DFT results

With r²SCAN, we obtain for CaNpZr₂O₈ in Cmmm a me* along b of 17 m₀, an electron mass parallel to the c-axis of 24 m₀ and an electron mass parallel to the a-axis of 25 m₀.
With r²SCAN, we obtain for Ba₂CuWO₆ in C2/m a me* along b of 6.5 m₀.